Calculations on CaSeO4 (calcium selenate) (Ima2) with DFT-r2SCAN yield a V/N of 15.6 Å3/atom.
Calculations on HoNi5Ge3 (Pnma) with DFT-r2SCAN yield a formation enthalpy of -0.53 eV atom⁻¹.
Calculations on CaYO2(O2) (Cm) with DFT-r2SCAN yield an elastic constant C44 of 34.7 GPa, an elastic constant C55 of 42.4 GPa, an elastic constant C66 of 7.8 GPa, an elastic constant C15 of -15.0 GPa, an elastic constant C25 of 14.4 GPa and an elastic constant C35 of 15.8 GPa.
Calculations on ScCuPb (F-43m) with DFT-PBEsol yield a V/N of 20.3 Å3/atom.
Calculations on the (10-1) surface of UO2(SeO3) (uranyl selenite) (P2_1/m) (outermost layer Se (out of O2Se), subsurface 2 O, 2 O (out of O2Se) and O, from the bulk band edges) with r2SCAN+rVV10 yield a surface electron affinity of 4.88 eV.
Calculations on C8H16CoO12 (P-1) with r2SCAN+U+rVV10 yield a bulk elastic modulus of 23 GPa.
Calculations on O on the P site in GaAlP2 (I-42d) with r2SCAN with HSE06 band edges yield a no. of unpaired electrons for defect charge +1 of 0.00, a no. of unpaired electrons for defect charge 0 of 1 and a no. of unpaired electrons for defect charge -1 of 0.00.
With DFT-r2SCAN, we obtain for the (010) surface of Fe3Si4 (C2/m) (ending in Fe3Si4 over Fe3Si4) an on-site magnetic moment μ of the outermost Fe atoms of 2.46 Bohr magnetons.
With r2SCAN+rVV10, we obtain for Rb2KSbS4 (I-42m) a magnitude of CQ(K) of 4.60 MHz, a highest-frequency K NQR line of 2.30 MHz, an EFG tensor eigenvalue Vzz for Sb of -0.39 ×10²¹ V/m², an EFG asymmetry (Sb) of 0.00, a magnitude of CQ(Sb) of 5.17 MHz and a highest-frequency Sb NQR line of 1.55 MHz.
Calculations on the cubic calcium sulfide (100)/hexagonal thallium indium disulfide (0001) interface with r2SCAN+rVV10 yield a W_sep of 0.243 J/m², a minimum atom–atom distance between film and substrate of 3.24 Å and an interfacial dipole of -0.0420 eV.
With DFT-PBEsol, we obtain for TiNH (F-43m) (in the unit cell of ZrNH) a lowest optical-branch frequency at the BZ center (negative for an imaginary mode) of -340.4 1/cm.
Calculations on RbAg(HF2)2 (I222) with r2SCAN shifted to the HSE06 gap yield an energy at which direct absorption first reaches 1 per micrometre of 5.78 eV, a calculated excess of the optical onset over the energy gap of 1.06 eV, an energy at which direct absorption first reaches 10 per micrometre of 8.24 eV, a direct optical absorption coefficient α at λ = 589 nm of 0.00 per μm and a photovoltaic efficiency limit of a 0.5 μm film from direct optical transitions of 0.0 %.
With DFT-r2SCAN, we obtain for NiAs-type manganese(II) selenide a Mn-projected ⟨ωph⟩ of 129 1/cm and a Se-projected ⟨ωph⟩ of 138 1/cm.
With DFT-r2SCAN, we obtain for V2O5 (vanadia) (Pbam) a B/G ratio of 1.35, a longitudinal sound velocity vL of 4.78 km/s, a sound velocity vT (shear mode) of 2.92 km/s, a mean acoustic wave velocity of 3.23 km/s, a Debye temperature of 402 K and a κL,min of 1.0 W/m·K.
Calculations on Rb2TlAlO4 (I-4) with DFT-r2SCAN yield a formation energy relative to the convex hull of 60 meV per atom, an atomisation energy per atom of 4.21 eV atom⁻¹, a ρ of 5.46 g/cm^3 and a DFT+SOC formation energy of -1.887 eV atom⁻¹.
Calculations on T′-neodymium copper oxide (I4/mmm) (r²SCAN-relaxed geometry) with r2SCAN with independent particles and HSE06's gap yield a clamped-ion dielectric permittivity ε(∞) of 5.07.